MnBa₂Se₂F₂ (space group P4̄m2) by r²SCAN and HSE06 -> highest electromechanical coupling k² in the thickness-shear mode 0.2 %, largest thin-film piezoelectric coefficient e31,f 0.11 C m⁻², max. energy harvesting FoM 0.12 GPa
MnTaMoO6 (space group P42nm) by r²SCAN+U and HSE06 -> highest electromechanical coupling k² in the thickness-shear mode 1.4 %, largest thin-film piezoelectric coefficient e31,f 0.97 C m⁻², max. energy harvesting FoM 2.2 GPa
CaInGaF6 (space group P312) by r²SCAN -> highest electromechanical coupling k² in the thickness-shear mode 34.8 %, largest thin-film piezoelectric coefficient e31,f 1.09 C m⁻², max. energy harvesting FoM 11.9 GPa
Zn2OSe (space group I-42d) by r²SCAN -> highest electromechanical coupling k² in the thickness-shear mode 2.0 %, largest thin-film piezoelectric coefficient e31,f 0.34 C m⁻², max. energy harvesting FoM 1.2 GPa
HP3-silicon disulfide by r²SCAN -> highest electromechanical coupling k² in the thickness-shear mode 0.5 %, largest thin-film piezoelectric coefficient e31,f 0.16 C m⁻², max. energy harvesting FoM 0.4 GPa